Simulation summary

Al1 Na3 O4 Rb2 in C2, #5
functional: DFT (r2SCAN)
cell volume (Z = 2): 319.6 Å³

Hg1 Pb4 S5 in R-3m, #166
functional: DFT (PBEsol)
unit cell volume (hexagonal axes, Z = 3): 736.2 Å³

La1 Rh1 Si1 in P4/nmm, #129
functional: DFT (r2SCAN)
remark: doubtful: it relaxed to a cell whose proportions differ from the given one's by over 8%
cell volume: 132.5 Å³
number of formula units Z: 2

C2 Na1 O6 Y1 in R3m, #160
functional: hybrid DFT (HSE06)
unit-cell volume (hexagonal axes): 344.4 Å³
number of atoms in the cell: 30

Hg4O2BrF in Cc
functional: r2SCAN+D4
unit-cell volume (32 atoms): 643.2 Å³
volume per atom: 20.10 Å³

Al1 Fe2 Sb1 in P-3m1, #164
functional: r2SCAN+rVV10
unit cell volume (Z = 18): 1215 Å³
volume per atom: 16.87 Å³

NaCl-type LuSe
functional: DFT (PBE)
unit cell volume: 177.0 Å³
number of formula units Z: 4

NaCl-type GaN
functional: r2SCAN+D3(BJ)
conventional cell volume: 74.89 Å³
number of atoms in the cell: 8

Co3 In2 W1 in P4/mmm, #123
functional: DFT (r2SCAN)
unit cell volume (Z = 1): 84.48 Å³
volume per atom: 14.08 Å³

Au2InScSe3S in P1
functional: DFT (r2SCAN)
unit cell volume (8 atoms): 198.0 Å³

Li1 Ni1 O4 Rh1 in Imma, #74
functional: r2SCAN+U
conventional cell volume: 289.0 Å³
number of atoms in the cell: 28

antiperovskite Mn4N
functional: DFT (r2SCAN)
unit-cell volume: 63.23 Å³
number of atoms in the cell: 5

Ag1 Au1 Te4 in P2/c, #13
functional: r2SCAN+D4
unit cell volume (Z = 2): 344.2 Å³

Au2 Sb1 Sc5 in I4/mcm, #140
functional: DFT (r2SCAN)
volume of the unit cell (32 atoms): 699.2 Å³
volume per atom: 21.85 Å³

Bi1 Co2 F9 in P321, #150
functional: DFT (r2SCAN)
conventional cell volume: 160.0 Å³
number of atoms in the cell: 12

C2 Ru2 Sr1 in Fddd, #70
functional: DFT (r2SCAN)
volume of the conventional unit cell (Z = 8): 562.0 Å³